compound, space group, system, experiment, method, remark, result
LiNpICl₄, C2/m, -, -, r2SCAN+rVV10 shifted to the HSE06 gap, -, "calculated onset–gap separation (E_onset − E_gap) 0.27 eV; threshold energy for direct absorption of 10 per micrometer 3.37 eV; α_dir(589 nm) 0.00 per μm; ideal solar cell efficiency η (thickness L = 0.5 μm, direct absorption) 9.9 %"
C7H10CuF6NS2, C2/c, -, -, r2SCAN+rVV10, -, N-site Vzz -6.05 ×10²¹ V/m²; η of the EFG at N 0.07; magnitude of CQ(N) 2.99 MHz; highest NQR transition frequency for N 2.30 MHz; Cu-site Vzz -1.38 ×10²¹ V/m²; η of the EFG at Cu 0.14
Ca(VO)₂(PO₄)₂, Fdd2, -, -, r2SCAN+U, -, valence-band effective DOS at 300 K 2.4e+20 per cm³; spacing between the uppermost valence band and the next one of like spin 0.00 eV; energy separation between the spin-up and spin-down valence-band maxima 1.39 eV
Er2CoGa8, P4/mmm, -, -, DFT (r2SCAN), -, free-carrier plasma frequency 5.16 eV; rms Fermi velocity ⟨v_F²⟩^(1/2) 7.27 ×10⁵ m/s; ρλ 14.4 ×10⁻¹⁶ Ω m²; minimum plasma frequency 3.43 eV; largest intraband plasma frequency 5.83 eV; electrical resistivity times electron mean free path (ρ·λ) for transport along the best axis 11.5 ×10⁻¹⁶ Ω m²
ZrPdGa₅, P4/mmm, -, -, DFT (r2SCAN), -, mean atoms-in-molecules (AIM) basin volume for Zr 14.9 Å^3; mean atoms-in-molecules (AIM) basin volume for Pd 19.0 Å^3; mean atoms-in-molecules (AIM) basin volume for Ga 17.4 Å^3
UGeS, P4/nmm, -, "density = 9.43 g/cm³ (tetragonal, X-ray density)", DFT (r2SCAN), -, calculated density 8.97 g/cm^3
amorphous Al0.7B0.3N1 on GaN, -, -, -, dielectric-dependent PBE0, a learned potential made the glass, calculated forbidden gap width of the dielectric 4.56 eV
C2/m SrBi₂O₄(100)/Cmcm Ta₃N₅(001) interface, -, -, -, r2SCAN+rVV10 with HSE06 band edges, -, barrier height for holes going from SrBi₂O₄ to Ta₃N₅ -2.10 eV; barrier height for electrons going from Ta₃N₅ to SrBi₂O₄ -0.804 eV
a-GeAsTeSe (atomic ratio Ge:As:Te:Se = 11:14:27:48), -, -, -, r2SCAN+rVV10, a learned potential made the glass, mass density (ρ) 4.693 g/cm^3; modulus of elasticity 14.895 GPa; CN_avg 2.377; mean bond length 2.492 Å; formation energy per atom -0.037 eV/atom
AlB2-type TaB₂, -, in the MoB₂ lattice, -, DFT (LDA), -, electronic density of states near the Fermi level (within about 0.2 eV) 0.299 states/eV per atom; mean magnitude of the group velocity on the Fermi surface 9.641 10⁵ m/s
Ni₅SbSe₂, I4/mmm, -, -, r2SCAN+rVV10, -, Ni 3d projected DOS at the Fermi level (states/eV per Ni atom) 0.74; Sb 5s projected DOS at the Fermi level (states/eV per Sb atom) 0.028; Sb 5p projected DOS at the Fermi level (states/eV per Sb atom) 0.32; Se 4p projected DOS at the Fermi level (states/eV per Se atom) 0.50
AgCu₃Mn₄O₁₂, Im3̄, -, -, r2SCAN+U, -, dNN(Cu–O) 1.89 Å; dNN(Mn–O) 1.92 Å; dNN(Ag–O) 2.60 Å
C₁₂H₂₄B₂F₈Na₅NdO₂₁, R32, -, -, r2SCAN+rVV10, -, B-site Vzz -0.186 ×10²¹ V/m²; η of the EFG at B 0.00; magnitude of CQ(B) 0.182 MHz; highest NQR transition frequency for B 0.091 MHz
Ge₂SiS₄, P2₁/c, -, -, r2SCAN+rVV10 shifted to the HSE06 gap, -, "threshold energy for direct absorption of 1 per micrometer 3.23 eV; calculated onset–gap separation (E_onset − E_gap) 0.18 eV; threshold energy for direct absorption of 10 per micrometer 3.51 eV; α_dir(589 nm) 0.00 per μm; ideal solar cell efficiency η (thickness L = 0.5 μm, direct absorption) 2.6 %"
Pd₂Cu₃Zn₃, Pmmm, -, -, DFT (r2SCAN), -, shortest Cu–Cu distance 2.60 Å; dNN(Cu–Zn) 2.61 Å; dNN(Pd–Zn) 2.61 Å
La₄Se₃SCl₄, Pm, (001)-plane biaxial strain: -1.2%, -, PET-OMat-S (machine-learned potential), -, average volume per atom 25 A^3/atom
Cs₅BaTaP₄, Cc, -, -, r2SCAN+rVV10, -, energy above hull (E_hull) 0.0 meV atom⁻¹; cohesion energy 3.36 eV/atom; calculated density 4.44 g/cm^3; ΔHf (incl. SOC) -0.761 eV/atom
CuGa₄Al, I4/mcm, -, -, DFT (r2SCAN), -, hyperbolic bandwidth 0.00 eV; average interband contribution to Im(ε) in the 800–2500 nm range 85
Hg₂Cr₂O₈·H₂O, C2/c, holes, -, HSE06 + SOC, -, maximum power factor divided by relaxation time at 300 K 8.9 ×10¹⁰ W/(m K² s); maximum power factor divided by relaxation time at 600 K 11 ×10¹⁰ W/(m K² s); maximum power factor divided by relaxation time at 900 K 11 ×10¹⁰ W/(m K² s)
Cr(110) on V2C(111) (ζ-Fe2N structure), -, -, -, r2SCAN+rVV10, -, ideal work of separation (W_sep) 3.39 J m⁻²; work of adhesion (capped at twice the metal surface energy) 3.39 J m⁻²; contact angle 85.3 deg; separation between the metal and substrate slabs 1.02 Å
Ba₃GaAs₃, Pnma, -, -, r2SCAN+rVV10, -, calculated energy band gap 1.0 eV
"Fm3̄m Ag(100)/R3̄ CaSnO₃(011̄2) interface, fit 2", -, -, -, r2SCAN+rVV10, this method failed a lab check: work of separation, separation work 1.02 J m⁻²
Mg₈Ir₂Zn, C2/m, -, -, DFT (r2SCAN), -, formation energy -0.2 eV/atom
Ni₁₄GaSn, P4/mmm, -, -, DFT (r2SCAN), -, average QTAIM charge of Ni -0.07 e; average QTAIM charge of Ga 0.42 e; average QTAIM charge of Sn 0.56 e